{"compound": "spinel Al2MgS4", "method": "DFT (r2SCAN)", "Cv (T = 50 K) [J/(mol K)]": 16.8, "Cv (T = 100 K) [J/(mol K)]": 65.1, "Cv (T = 200 K) [J/(mol K)]": 127.4, "Cv (T = 298 K) [J/(mol K)]": 149.8, "Cv (T = 600 K) [J/(mol K)]": 168.0, "Cv (T = 1000 K) [J/(mol K)]": 172.2}
{"compound": "Y3O4Cl", "space_group": "Cmcm, no. 63", "method": "DFT (r2SCAN)", "Cv (T = 50 K) [J/(mol K)]": 32.8, "Cv (T = 100 K) [J/(mol K)]": 78.4, "Cv (T = 200 K) [J/(mol K)]": 136.0, "Cv (T = 298 K) [J/(mol K)]": 164.0, "Cv (T = 600 K) [J/(mol K)]": 188.8, "Cv (T = 1000 K) [J/(mol K)]": 195.2}
{"compound": "GaSrAsO", "space_group": "P63mc, no. 186", "method": "DFT (r2SCAN)", "Cv (T = 50 K) [J/(mol K)]": 25.2, "Cv (T = 100 K) [J/(mol K)]": 54.0, "Cv (T = 200 K) [J/(mol K)]": 79.6, "Cv (T = 298 K) [J/(mol K)]": 89.2, "Cv (T = 600 K) [J/(mol K)]": 96.8, "Cv (T = 1000 K) [J/(mol K)]": 98.8}
{"compound": "La3BeVS7", "space_group": "P63", "method": "DFT (r2SCAN)", "Cv (T = 50 K) [J/(mol K)]": 68, "Cv (T = 100 K) [J/(mol K)]": 158, "Cv (T = 200 K) [J/(mol K)]": 241, "Cv (T = 298 K) [J/(mol K)]": 270, "Cv (T = 600 K) [J/(mol K)]": 292, "Cv (T = 1000 K) [J/(mol K)]": 296}
{"compound": "Rh2FeSe4", "space_group": "C2/m, no. 12", "method": "DFT (r2SCAN)", "Cv (T = 50 K) [J/(mol K)]": 48.3, "Cv (T = 100 K) [J/(mol K)]": 113.4, "Cv (T = 200 K) [J/(mol K)]": 154.7, "Cv (T = 298 K) [J/(mol K)]": 165.2, "Cv (T = 600 K) [J/(mol K)]": 172.2, "Cv (T = 1000 K) [J/(mol K)]": 173.6}
{"compound": "U2O9P2", "space_group": "Cmce, no. 64", "method": "r2SCAN+U", "Cv (T = 50 K) [J/(mol K)]": 51, "Cv (T = 100 K) [J/(mol K)]": 114, "Cv (T = 200 K) [J/(mol K)]": 185, "Cv (T = 298 K) [J/(mol K)]": 226, "Cv (T = 600 K) [J/(mol K)]": 286, "Cv (T = 1000 K) [J/(mol K)]": 308}
{"compound": "Mn2Ba2O5", "space_group": "Pbam, no. 55", "method": "r2SCAN+U", "Cv (T = 50 K) [J/(mol K)]": 30.6, "Cv (T = 100 K) [J/(mol K)]": 85.5, "Cv (T = 200 K) [J/(mol K)]": 155.7, "Cv (T = 298 K) [J/(mol K)]": 186.3, "Cv (T = 600 K) [J/(mol K)]": 213.3, "Cv (T = 1000 K) [J/(mol K)]": 220.5}
{"compound": "Ti3PdSr4O12", "space_group": "P-1, no. 2", "method": "DFT (r2SCAN)", "Cv (T = 50 K) [J/(mol K)]": 68, "Cv (T = 100 K) [J/(mol K)]": 182, "Cv (T = 200 K) [J/(mol K)]": 328, "Cv (T = 298 K) [J/(mol K)]": 398, "Cv (T = 600 K) [J/(mol K)]": 468, "Cv (T = 1000 K) [J/(mol K)]": 488}
{"compound": "cristobalite-type BPO4", "method": "DFT (r2SCAN)", "Cv (T = 50 K) [J/(mol K)]": 6.0, "Cv (T = 100 K) [J/(mol K)]": 21.0, "Cv (T = 200 K) [J/(mol K)]": 52.2, "Cv (T = 298 K) [J/(mol K)]": 76.8, "Cv (T = 600 K) [J/(mol K)]": 119.4, "Cv (T = 1000 K) [J/(mol K)]": 136.8}
{"compound": "MgSe", "space_group": "P63/m", "observed": "MgSe (rock salt, Fm-3m): heat capacity 47.98 J/(mol K) (298 K)", "method": "r2SCAN+rVV10", "Cv (T = 50 K) [J/(mol K)]": 14.8, "Cv (T = 100 K) [J/(mol K)]": 28.6, "Cv (T = 200 K) [J/(mol K)]": 41.6, "Cv (T = 298 K) [J/(mol K)]": 45.8, "Cv (T = 600 K) [J/(mol K)]": 48.8, "Cv (T = 1000 K) [J/(mol K)]": 49.4}
{"compound": "olivine CoMgSiO4", "method": "r2SCAN+U", "Cv (T = 50 K) [J/(mol K)]": 9.8, "Cv (T = 100 K) [J/(mol K)]": 39.9, "Cv (T = 200 K) [J/(mol K)]": 91.0, "Cv (T = 298 K) [J/(mol K)]": 120.4, "Cv (T = 600 K) [J/(mol K)]": 155.4, "Cv (T = 1000 K) [J/(mol K)]": 167.3}
{"compound": "half-Heusler PtScSb", "space_group": "F-43m, no. 216", "method": "DFT (r2SCAN)", "Cv (T = 50 K) [J/(mol K)]": 22.8, "Cv (T = 100 K) [J/(mol K)]": 48.9, "Cv (T = 200 K) [J/(mol K)]": 66.3, "Cv (T = 298 K) [J/(mol K)]": 70.8, "Cv (T = 600 K) [J/(mol K)]": 73.8, "Cv (T = 1000 K) [J/(mol K)]": 74.4}
{"compound": "Mn2FeP3O12", "space_group": "C2/c, no. 15", "method": "r2SCAN+U", "Cv (T = 50 K) [J/(mol K)]": 43, "Cv (T = 100 K) [J/(mol K)]": 119, "Cv (T = 200 K) [J/(mol K)]": 229, "Cv (T = 298 K) [J/(mol K)]": 295, "Cv (T = 600 K) [J/(mol K)]": 389, "Cv (T = 1000 K) [J/(mol K)]": 425}
{"compound": "Mn2P2O7", "space_group": "P21/c, no. 14", "method": "r2SCAN+U", "Cv (T = 50 K) [J/(mol K)]": 30, "Cv (T = 100 K) [J/(mol K)]": 79, "Cv (T = 200 K) [J/(mol K)]": 145, "Cv (T = 298 K) [J/(mol K)]": 184, "Cv (T = 600 K) [J/(mol K)]": 239, "Cv (T = 1000 K) [J/(mol K)]": 260}
{"compound": "Sc3Te2S2", "space_group": "C2/m, no. 12", "method": "DFT (r2SCAN)", "Cv (T = 50 K) [J/(mol K)]": 44.8, "Cv (T = 100 K) [J/(mol K)]": 104.3, "Cv (T = 200 K) [J/(mol K)]": 149.8, "Cv (T = 298 K) [J/(mol K)]": 162.4, "Cv (T = 600 K) [J/(mol K)]": 171.5, "Cv (T = 1000 K) [J/(mol K)]": 173.6}
{"compound": "BaLaGa3O7", "space_group": "Cmm2", "method": "DFT (r2SCAN)", "Cv (T = 50 K) [J/(mol K)]": 52, "Cv (T = 100 K) [J/(mol K)]": 116, "Cv (T = 200 K) [J/(mol K)]": 193, "Cv (T = 298 K) [J/(mol K)]": 235, "Cv (T = 600 K) [J/(mol K)]": 278, "Cv (T = 1000 K) [J/(mol K)]": 292}